Si: silicon with 1 Al and 1 F added, in charge state +1, structure 411d47 by PBEsol => E_rel (start = 0) 0.31 eV